Calculated properties

Formula	Space group	System	Theory	Result
SnPbSi4CGe5	No. 146	-	LAK	density of states within about 0.4 eV of the Fermi level 0.108 states/eV per atom
Fe2Co3Ga	No. 164	+2% biaxial strain parallel to (0001)	DFT (r2SCAN)	density of states within about 0.4 eV of the Fermi level 0.308 states/eV per atom; spin polarisation near the Fermi level 3.96 %; largest spin moment on one atom 2.994 μB